When the monoclinic Pt6B(010) surface (space group C2/c, #15) (terminated by half a layer of Pt over 2 Pt) is calculated with r²SCAN, the E_vac − E_F is 5.37 eV.

We ran HSE on rhombohedral mercury titanate (space group R-3c, #167) and found that its electronic part of the relative permittivity (ε_el) is 6.52, its refractive index is 2.55, its birefringence is 0.109, its below-bandgap Fresnel reflectance is 0.191 and its α_el is 8.83 Å³ per formula unit.